DFT results

Crystal, Symmetry, Method, Result
Cd2SSe, R3m, Stillinger-Weber (force field), unit cell volume (hexagonal axes) 314.8 Å³; number of atoms in the cell 12; volume per atom 26.23 Å³
SrPb2Te3, P-3m1, GGA-PBEsol, cell volume (Z = 1) 207.2 Å³; volume per atom 34.53 Å³
Hf2Ag2N, R-3m, r²SCAN, "unit cell volume (hexagonal axes, 15 atoms) 248.0 Å³"
LuNiC2, P4/nmm, HSE06, unit cell volume 87.41 Å³; number of atoms in the cell 8